DFT results

When U2CeSe6 (space group C2/m, No. 12) is calculated with r²SCAN+rVV10, the crystal binding energy relative to isolated atoms is 5.18 eV atom⁻¹, the density of states at the Fermi level is 0.66 per eV per atom, the bare Sommerfeld coefficient is 14.04 mJ/(mol K²), the ρ_calc is 6.46 g/cm3 and the ΔE_f with SOC is -1.577 eV atom⁻¹.
When InCo4Ti3 (space group R-3m, No. 166) is calculated with r2SCAN meta-GGA, the E_hull is 0.0 meV atom⁻¹, the crystal binding energy relative to isolated atoms is 4.78 eV atom⁻¹, the density of states at the Fermi level is 0.29 per eV per atom, the bare Sommerfeld coefficient is 5.52 mJ/(mol K²) and the ρ_calc is 7.53 g/cm3.
When SnBi4Te7 (space group P-3m1, No. 164) is calculated with r²SCAN+rVV10, the vibrational contribution to the entropy at 50 K is 132 J/(mol K), the vibrational contribution to the entropy at 100 K is 293 J/(mol K), the vibrational contribution to the entropy at 200 K is 486 J/(mol K), the vibrational contribution to the entropy at 298 K is 604 J/(mol K), the vibrational contribution to the entropy at 600 K is 811 J/(mol K) and the vibrational contribution to the entropy at 1000 K is 964 J/(mol K).
When Sn5Mg4Ca (space group P4/mmm, No. 123) is calculated with r2SCAN meta-GGA, the E_hull is 156 meV atom⁻¹, the crystal binding energy relative to isolated atoms is 2.69 eV atom⁻¹, the density of states at the Fermi level is 0.45 per eV per atom, the bare Sommerfeld coefficient is 10.6 mJ/(mol K²), the ρ_calc is 4.91 g/cm3 and the ΔE_f with SOC is -0.164 eV atom⁻¹.
We ran r2SCAN meta-GGA on BiAg2Sc (space group P4/mmm, No. 123) and found that its E_hull is 154 meV atom⁻¹, its crystal binding energy relative to isolated atoms is 3.28 eV atom⁻¹, its density of states at the Fermi level is 0.28 per eV per atom, its bare Sommerfeld coefficient is 2.64 mJ/(mol K²), its ρ_calc is 9.18 g/cm3 and its ΔE_f with SOC is -0.250 eV atom⁻¹.
When PbK4O4 (space group P-1, No. 2) is calculated with r2SCAN meta-GGA, the heat capacity at 50 K and constant volume is 65.7 J/(mol K), the heat capacity at 100 K and constant volume is 130.5 J/(mol K), the heat capacity at 200 K and constant volume is 181.8 J/(mol K), the heat capacity at 298 K and constant volume is 200.7 J/(mol K), the heat capacity at 600 K and constant volume is 217.8 J/(mol K) and the heat capacity at 1000 K and constant volume is 222.3 J/(mol K).
When La6RhAu2C (space group P21/c) is calculated with r2SCAN meta-GGA, the E_hull is 45 meV atom⁻¹, the crystal binding energy relative to isolated atoms is 4.93 eV atom⁻¹, the density of states at the Fermi level is 0.94 per eV per atom, the bare Sommerfeld coefficient is 22.1 mJ/(mol K²), the ρ_calc is 7.77 g/cm3 and the ΔE_f with SOC is -0.593 eV atom⁻¹.
We ran r2SCAN meta-GGA on AuCuY2Ge2 (space group P3m1, No. 156) and found that its E_hull is 17 meV atom⁻¹, its crystal binding energy relative to isolated atoms is 4.71 eV atom⁻¹, its density of states at the Fermi level is 0.14 per eV per atom, its bare Sommerfeld coefficient is 2.04 mJ/(mol K²), its ρ_calc is 8.10 g/cm3 and its ΔE_f with SOC is -0.838 eV atom⁻¹.
When TiTaV2Ge2 (space group P4mm) is calculated with PBEsol+DMFT, the Sommerfeld coefficient γ is 7.956 mJ/(mol K²).
We ran PBEsol+DMFT on InCoSc3(10-10) surface (space group P63/mmc, No. 194) (thickness t = 5.9 Å) and found that its Sommerfeld coefficient γ is 17.865 mJ/(mol K²).
When SnInLaCa (space group Pmmm, No. 47) is calculated with r2SCAN meta-GGA, the E_hull is 94 meV atom⁻¹, the crystal binding energy relative to isolated atoms is 3.61 eV atom⁻¹, the density of states at the Fermi level is 0.42 per eV per atom, the bare Sommerfeld coefficient is 3.96 mJ/(mol K²), the ρ_calc is 5.81 g/cm3 and the ΔE_f with SOC is -0.701 eV atom⁻¹.
We ran PBEsol+DMFT on PtPd3La4Ge4N4 (space group I-42m, No. 121) and found that its Sommerfeld coefficient γ is 13.22 mJ/(mol K²).
When Sr2Pt3AgGa4 (space group P-4m2) is calculated with r2SCAN meta-GGA, the E_hull is 8 meV atom⁻¹, the crystal binding energy relative to isolated atoms is 4.28 eV atom⁻¹, the density of states at the Fermi level is 0.48 per eV per atom, the bare Sommerfeld coefficient is 11.4 mJ/(mol K²), the ρ_calc is 9.43 g/cm3 and the ΔE_f with SOC is -0.779 eV atom⁻¹.
When FeGeAl (space group I4mm, No. 107) is calculated with PBEsol+DMFT, the Sommerfeld coefficient γ is 25.275 mJ/(mol K²).
We ran PET-OMAD-S (machine-learned potential) on AuCaSrAs (space group F-43m, No. 216) and found that its minimum optical phonon frequency ω_min at the Γ point (imaginary modes negative) is 65.82 cm⁻¹, its orientation-averaged linear thermal expansion coefficient α_L(300 K) is 19.84 ppm/°C, its Gruneisen gamma at 300 K is 1.797, its heat capacity at 300 K under constant pressure is 100.44 J/(mol K) and its entropy at 298.15 K is 182.24 J/(mol K).
When NiCoRuW (space group Pmmm, No. 47) (biaxially strained by +3% in the (001) plane) is calculated with PBEsol+DMFT, the Sommerfeld coefficient γ is 17.212 mJ/(mol K²).